DFT results

Compound; Symmetry; Case; Functional; Result
La3Al5O12 garnet; -; -; r2SCAN+U ΔSCF, scaled to measurement; position of the lowest-energy 4f-5d absorption band of trivalent cerium 2.35 eV
Li2Sr3Al2ON4; P21/c; site: Sr1; r2SCAN+U ΔSCF, scaled to measurement; "position of the lowest-energy 4f-5d absorption band of trivalent cerium 2.07 eV; 5d-to-4f radiative transition energy of trivalent cerium 1.77 eV"